With TASK, we obtain for In2Al4P5Sb (space group P3m1) a computed minimum direct energy gap of 1.716 eV.
Calculations on a neutral O vacancy (next to 3 Pt) in a sheet of MnPt3O8 (36-atom cell) with HSE06 (remark: not the ground state) yield an ionization energy of 8.35 eV.
Calculations on CsDyCdTe3 (space group Cmcm) with HSE06 (remark: 4f levels left out) yield a computed E_g (direct) of 2.26 eV and a computed band gap with SOC of 1.94 eV.
Calculations on antisite Se on the Zn sublattice in ordered Mg0.125Zn0.875Se (space group F-43m) (4b lattice site, (x, y, z) = (0.5, 0.5, 0.5), growth limit where this defect forms most easily) with r²SCAN with HSE06 band edges yield a formation energy with the Fermi level at midgap of 1.77 eV.
With r²SCAN with HSE06 band edges, we obtain for interstitial H in Pb3O4 (space group P42/mbc) (in equilibrium with the phases into which the crystal would decompose) a formation energy in the +1 charge state with the Fermi level at the valence band maximum of -0.58 eV and a formation energy in the -1 charge state with the Fermi level at the valence band maximum of 2.64 eV.
With r2SCAN, we obtain for ScCu2Zn (space group Fm-3m) a N(E_F) of 0.57 per eV per atom.
Calculations on SrEuMnSe3 (space group Cmcm) with r²SCAN+rVV10 yield a shortest Mn–Se distance of 2.49 Å, a shortest Eu–Se distance of 3.01 Å and a shortest Sr–Se distance of 3.17 Å.
Calculations on InHf4N2S (space group P-6m2) with r2SCAN yield a mean net atomic charge of In from Bader analysis of -0.96 e, a mean net atomic charge of Hf from Bader analysis of 1.63 e, a mean net atomic charge of N from Bader analysis of -2.04 e and a mean net atomic charge of S from Bader analysis of -1.50 e.
Calculations on VMoCu10 (space group C2/m) with r2SCAN (remark: doubtful) yield an electronic density of states near the Fermi level (within about 0.4 eV) of 0.571 states/eV per atom, a spin polarization ratio near the Fermi energy of 23.61 % and a highest spin moment of any atom of 2.235 Bohr magnetons.
With HSE06, we obtain for Li3TbDy2S6 (space group C2/m) (remark: 4f levels left out) a computed electronic band gap of 2.82 eV.
Calculations on electrons in Al3O3(PO4) (space group R3m) with HSE06 + SOC yield a Seebeck coefficient at 900 K and a carrier concentration of 1e+18 cm⁻³ of -528 μV/K, a Seebeck coefficient at 900 K and a carrier concentration of 1e+19 cm⁻³ of -332 μV/K and a Seebeck coefficient at 900 K and a carrier concentration of 1e+20 cm⁻³ of -151 μV/K.
Calculations on RbNaPuBr6 (space group P-31c) with r²SCAN+U yield a magnetisation μ_0M of 0.13 T.
Calculations on antisite Ca on the Ge sublattice in orthorhombic CaGe2O5 (Wyckoff position 4h (0.11, 0.65, 0.5)) with r²SCAN with HSE06 band edges (remark: further charges may be stable) yield a ZPL energy for electron capture by the -1 charge state of 2.37 eV, a relaxation energy for electron capture in charge state -1 of 1.25 eV, a mean phonon energy ħω for electron capture at q = -1 of 66 meV, a lower bound to the Huang-Rhys S factor for electron capture at a centre in charge state -1 of 18.9, a classical activation energy for non-radiative electron capture by a centre of charge -1 of 0.25 eV and an E_em (radiative e⁻ capture, initial charge -1) of 1.12 eV.
With r2SCAN, we obtain for Sc2HfSe4 (space group Cmmm) a mean net atomic charge of Sc from Bader analysis of 1.67 e, a mean net atomic charge of Hf from Bader analysis of 1.91 e and a mean net atomic charge of Se from Bader analysis of -1.31 e.
With r²SCAN+rVV10 with HSE06 band edges, we obtain for SiC(111)B [F-43m] on InGaN2(100) [Pmc21] [wurtzite (11-20)] a hole barrier from SiC into InGaN2 of 0.55 eV and an electron barrier from InGaN2 into SiC of 1.18 eV.
Calculations on Mn2Co3Al (space group Cmmm) (+2.25% biaxial strain in the (100) plane) with MACE-MPA-0 (machine-learned potential) yield an elastic strain energy of 11.75 meV per atom and an average in-plane normal stress (+ tensile, − compressive) of 6.776 GPa.
With r2SCAN, we obtain for La4CuZn3 (space group P4/mmm) a B_0 of 51 GPa.
Calculations on MnPd2Au (space group P4/mmm) with r2SCAN yield an ε′(633 nm) of 7.0 and an imaginary permittivity ε″ at 633 nm of 31.
Calculations on the (100) facet of CaLa2O4 (space group Pnma) (top layer half a layer of Ca, then O, from the bulk band edges) with r2SCAN yield a CBM depth below vacuum of 0.67 eV.
With r2SCAN, we obtain for ErAgW2O8 (space group C2/m) an electron effective mass at 3° from the normal to the bc plane of 1.8 m_0, a m_e* at 3° from c of 3.2 m_0 and an electron effective mass m_e* along the b direction of 4.2 m_0.
Calculations on BeZnSn2As4 (space group I-4) with perturbation theory (r²SCAN) yield an electronic dielectric constant supplied to AMSET of 12.4.
Calculations on Cs3CuSi4 (space group Pmmn) with HSE06 yield an atomic volume of 34.6 Å3/atom.
With r2SCAN, we obtain for La3YO6 (space group Ia-3) a mean La on-site force constant of 212 N/m, a mean Y on-site force constant of 191 N/m and a mean O on-site force constant of 122 N/m.
Calculations on Ta2N (space group P-3m1) with r2SCAN yield a B_0 of 292 GPa. As measured, Ta2N (phase not stated) has a bulk modulus of 360 GPa.